Computed values

Calculations on D019 MoCo3 (space group P63/mmc, no. 194) with WC yield an average DOS within approximately ±0.2 eV of the Fermi level of 0.807 states/eV per atom, a degree of spin polarisation around E_F of -0.78 % and a largest single-site spin moment (m_max) of 0.380 Bohr magnetons.
Calculations on In2AlP2As (space group I-4m2, no. 119) with hybrid DFT (HSE06) yield a computed minimum vertical band gap of 1.727 eV.
Calculations on Fr2Cu2HfSe4 (space group C222) with r²SCAN+rVV10 shifted to the HSE06 gap yield a long-wavelength limit of the optical refractive index n_∞ of 2.33, a clamped-ion dielectric permittivity ε(∞) of 5.42, a refractive index n (λ = 589 nm) of 2.47, a long-wavelength birefringence of 0.114, a 589 nm birefringence of 0.145 and an Abbe value of 12.
Calculations on Ca8N4S (space group F-43m, no. 216) with DFT (r2SCAN) yield a m_e* of 1.70 m0.
With hybrid DFT (HSE06), we obtain for Ru7Co (space group Fm-3m, no. 225) (-1.6% equibiaxial strain in (001)) an average DOS within approximately ±0.2 eV of the Fermi level of 0.773 states/eV per atom, an E_strain of 13.22 meV atom⁻¹ and a mean in-plane stress (negative in compression) of -10.51 GPa.
Calculations on W_In–V_Ga in InGaZnO4 (space group P2/m, no. 10) (ordered alloy) with hybrid DFT (HSE06) (remark: W_In–v_Ga can rearrange into a lower defect; v_Ga can rearrange into a lower defect) yield an association energy (positive if bound) for n-type limit, E_F = E_c of 1.85 eV.
With DFT (r2SCAN), we obtain for CsSrVO4 (space group P21/m, no. 11) a computed energy band gap of 4.45 eV.
Calculations on ordered Mg0.25Cd0.75S (space group R3m, no. 160) with hybrid DFT (HSE06) yield a frequency of the lowest Γ-point optical mode (negative values denote imaginary frequencies) of 36.43 cm⁻¹.